DFT results

Formula; Space group; System; Theory; Remark; Result
monoclinic aluminum niobate; -; -1.5% uniaxial strain along [010]; PBE0+SOC; -; calculated band gap 5.94 eV
orthorhombic NiIrCo2; No. 22; -; mBEEF; -; net moment 1.35 μB per atom
orthorhombic K2GeAs2; No. 72; V_Ge center, in the growth that favours it most; r2SCAN+rVV10 with HSE06 band edges; -; "formation energy with Fermi level at valence band top (charge +2) 0.86 eV; formation energy with Fermi level at valence band top (charge +1) 0.89 eV; formation energy with Fermi level at valence band top (charge 0) 1.24 eV; formation energy with Fermi level at valence band top (charge -1) 2.88 eV; formation energy with Fermi level at valence band top (charge -2) 4.52 eV; formation energy with Fermi level at valence band top (charge -3) 6.03 eV"
orthorhombic Ti3Cu4Ge4; No. 71; -; DFT (r2SCAN); -; "mean Bader basin volume (Ti) 11.3 Å³; mean Bader basin volume (Cu) 12.9 Å³; mean Bader basin volume (Ge) 18.5 Å³"
Ca3Ge0.476Sn0.524O; Pm-3m; random alloy; hybrid DFT (HSE06); -; calculated gap bowing 0.01 eV
rhombohedral In3Al2As3P2; No. 160; -; DFT (r2SCAN); -; mean electron mass 0.09 electron masses
orthorhombic ordered Nb7W0.5Mo0.5; No. 65; -; DFT (r2SCAN); -; calculated band gap with spin-orbit coupling 0.00 eV
amorphous Zr51La20Ta19Cu10; -; -; DFT (r2SCAN); "a learned potential made the glass; the alloy has partly unmixed"; Kubo-Greenwood resistivity at 300 K 146 μΩ cm